Simulation summary

r²SCAN+U run on Sr2MnPaO6 (space group I4/mmm) finished: energy offset ΔE to the next same-spin valence band = 1.72 eV